{"compound": "dicobalt chloride trihydroxide (Co2(OH)3Cl)", "space_group": "No. 12", "method": "r2SCAN+U", "vibrational entropy at 50 K [J/(mol K)]": 10.8, "vibrational entropy at 100 K [J/(mol K)]": 39.6, "vibrational entropy at 200 K [J/(mol K)]": 101.7, "vibrational entropy at 298 K [J/(mol K)]": 153.9, "vibrational entropy at 600 K [J/(mol K)]": 270.0, "vibrational entropy at 1000 K [J/(mol K)]": 366.3}